First-principles data

Task: estimate the r2SCAN meta-GGA result for Ho3FeB7 [Cmcm].
Answer: convex hull distance ΔE_hull 0.0 meV/atom, density of states at the Fermi energy 0.19 per eV per atom, band value of the electronic specific heat coefficient 5.0 mJ/(mol K²), theoretical density 8.50 g/cm^3 and M_tot (excl. 4f) 0.53 μB per formula unit

Task: estimate the PBEsol+DMFT result for a (100)-oriented film of Pt8Al (around 8 Å thick, {110} surface in the parent cubic setting, substitutional Pd on the outermost Pt sites).
Answer: electronic specific heat coefficient 25.848 mJ/(mol K²)